formula; symmetry; system; lab value; theory; remark; result
C5H7ClNO4PZn; P2_1/c, #14; -; -; r²SCAN+rVV10; -; "C11 34.9 GPa; C12 18.0 GPa; C13 16.2 GPa; C22 34.4 GPa; C23 23.7 GPa; C33 34.4 GPa"
Mg8Rh2Bi3; Cmmm; -; -; r2SCAN; -; "unscreened intraband plasma energy 3.29 eV; lowest bare plasma energy over all polarisations 2.08 eV; lowest volume plasmon energy Ep 12.92 eV; Q_LSP (−ε′/ε″) at 633 nm 0.12; αs (opaque sample) 42 %; visible light transmission (VLT) through a 10 nm film 25 %"
Y4Au3Cd; P4/mmm, #123; -; -; PET-MAD-S 1.6 (machine-learned potential); -; lowest optical phonon frequency at Γ (imaginary shown as negative) 37.33 1/cm
Co3Cu5; R-3m, #166; -; -; r2SCAN; the magnetic order is undecided; magnetic moment per atom 0.69 μB per atom
Y3RuIn3Ge2; P-62m, #189; -; -; r2SCAN; -; "absorptive part of the interband relative permittivity at 0.5 eV 8.6; absorptive part of the interband relative permittivity at 0.75 eV 14; absorptive part of the interband relative permittivity at 1 eV 19; absorptive part of the interband relative permittivity at 1.25 eV 19; absorptive part of the interband relative permittivity at 1.5 eV 20; absorptive part of the interband relative permittivity at 2 eV 17"
MnH2Br4; P-1, #2; -; -; r²SCAN+U+rVV10; -; "density-of-states mass of conduction electrons 5.8 m0; effective conduction band density of states (300 K) 3.5e+20 per cm³; energy distance to the next-lowest conduction band with the same spin orientation 0.28 eV; effective mass of holes 1.4 m0; DOS effective mass m*_DOS (holes) 4.1 m0; valence band effective density of states Nv at 300 K 2.1e+20 per cm³"
InSbSe2; R-3m, #166; -; -; r²SCAN+rVV10; -; "Q_LSP (−ε′/ε″) at 633 nm 0.45; αs (opaque sample) 35 %; visible light transmission (VLT) through a 10 nm film 16 %; spectral width of the hyperbolic regime 0.00 eV; mean interband ε″ (800–2500 nm) 46"
Sn3SbAs4; Cmmm, #65; -; -; r2SCAN; -; "real part of the relative permittivity at 633 nm -32; imaginary part of the dielectric function at 633 nm 40"
ordered BeSn0.5Si0.5As2; I-4, #82; at 600 K; -; r2SCAN; -; "lattice thermal conductivity (kL) 15 W/m-K; phonon thermal conductivity of the isotopically pure crystal 16 W/m-K; κ_lat (grain size 100 nm) 6.7 W/m-K; lattice component of thermal diffusivity 7.9 mm²/s; isochoric heat capacity Cv 1.93 MJ/(m³ K); heat-capacity-weighted anharmonic phonon linewidth as a percentage of frequency 1.1"
KNH2; P2_1/m, #11; -; density 1.59 g/cm³; rev-vdW-DF2; -; "D_calc 1.75 g/cm³; E_hull (compound itself excluded from the hull) -78 meV/atom"
Y3Cu2Zn4; C2/m, #12; -; -; r2SCAN; -; E_form -0.37 eV per atom
SrLaAuTe2Se; Cmcm, #63; -; -; r²SCAN+rVV10; -; "C44 20.0 GPa; C55 22.6 GPa; C66 29.2 GPa"
TiGe2 (111) on top of CaH2 (011); -; -; -; r²SCAN+rVV10; this method failed a lab check: work of separation; W_sep 1.14 J m⁻²
Fe5Ir3; Cmmm, #65; -; -; r2SCAN; -; "N(EF) including spin-orbit coupling 0.31 per eV per atom; cohesive energy including spin-orbit coupling 5.44 eV per atom"
MgRh6Al5; Immm, #71; -; -; r2SCAN; metallic, and in good metals electrons carry most of the heat; "bulk-to-shear modulus ratio 1.69; compressional wave velocity 6.67 km s⁻¹; shear wave velocity 3.83 km s⁻¹; average sound speed v_avg 4.26 km s⁻¹; Debye temperature 534 K; κL,min 1.4 W/m-K"
sulvanite Cu3NbSe4; P-43m; electrons; -; r²SCAN + SOC; -; "maximum power factor divided by relaxation time at 300 K 14 ×10¹⁰ W/(m K² s); maximum power factor divided by relaxation time at 600 K 33 ×10¹⁰ W/(m K² s); maximum power factor divided by relaxation time at 900 K 42 ×10¹⁰ W/(m K² s)"
Pt7Sn3; C2/m, #12; -; -; r²SCAN+SOC; -; volume 16.9 Å^3/atom
NaNiUSe3; Cmcm; -; -; r2SCAN; -; "3d orbital population per Ni atom (occupied states) 8.7; occupied Ni 3d band centre relative to EF -1.72 eV; 6d orbital population per U atom (occupied states) 2.6; 5f orbital population per U atom (occupied states) 3.0; occupied U 5f band centre relative to EF -0.75 eV; 4p orbital population per Se atom (occupied states) 4.5"
C12H15ClFN; P2_1, #4; -; -; r²SCAN+rVV10; -; "Cl quadrupolar coupling constant CQ (absolute value) 4.79 MHz; Cl NQR frequency ν_NQR (highest line) 2.41 MHz; EFG Vzz (F) 27.4 ×10²¹ V/m²; fluorine electric field gradient (EFG) asymmetry parameter 0.18"
TaN (10-10) [P-62m] on top of Cu2CdSnS4 (103); -; -; -; r²SCAN+rVV10; this method failed a lab check: work of separation; W_sep 2.62 J m⁻²
ordered In0.6Al0.4As; I-4m2, #119; -; -; PET-OMAD-S (machine-learned potential); -; volume 26.0 Å^3/atom
Co2NiAl4; R-3m; -; -; r2SCAN; -; "Ni quadrupolar coupling constant CQ (absolute value) 1.90 MHz; Ni NQR frequency ν_NQR (highest line) 0.949 MHz"
YThGeAs; R3m, #160; -; -; r²SCAN+rVV10; -; "D_calc 7.40 g/cm³; E_hull (compound itself excluded from the hull) 32 meV/atom; cohesive energy of the solid 5.79 eV per atom; DOS at EF 0.15 per eV per atom"
YAlCO; P6_3mc, #186; -; -; r2SCAN; signs depend on the cell's orientation; "r33^el 3.89 pm/V; r51^el -1.50 pm/V; r13^el -1.15 pm/V"
ordered Mg0.5Hg0.5Te; Pmn2_1, #31; at 4 GPa; -; PET-MAD-S 1.6 (machine-learned potential); -; lowest optical phonon frequency at Γ (imaginary shown as negative) 13.88 1/cm
MgSnF6; R-3; at 600 K; -; r2SCAN; -; "ω at 50% κph accumulation 69 1/cm; ω at 90% κph accumulation 214 1/cm"
BaIrO4; P-1, #2; -; -; r2SCAN; -; "bulk-to-shear modulus ratio 2.85; compressional wave velocity 3.84 km s⁻¹; shear wave velocity 1.88 km s⁻¹; average sound speed v_avg 2.11 km s⁻¹; Debye temperature 247 K; κL,min 0.65 W/m-K"
Sc2FeCu; P4/mmm; -; -; r2SCAN; -; "logarithmic volume derivative of the magnetic moment 1.50; modulus of hydrostatic compression 79.9 GPa"
C2H4CuN8O2; P-1; (10-1) surface, ending in H over N, from the bulk band edges; -; HSE06; -; VBM depth below vacuum 8.05 eV
SrCrSn(PO4)3; R-3, #148; -; -; r²SCAN+U shifted to the HSE06 gap; -; "n(0) 1.67; electronic contribution to the dielectric constant 2.79; refractive index at 589 nm 1.69; optical anisotropy Δn in the long-wavelength limit 0.023; birefringence (λ = 589 nm) 0.023; Abbe number Vd 59"
Sr2ScIrO6; C2/m, #12; (20-1) facet, terminated by half a layer of Sc, with 2 O beneath; -; r2SCAN; -; electron work function 2.28 eV
double perovskite Ba2ScTaO6; -; N atom occupying an O lattice site; -; r²SCAN with HSE06 band edges; -; zero-phonon energy for electron capture at a centre of charge 0 2.82 eV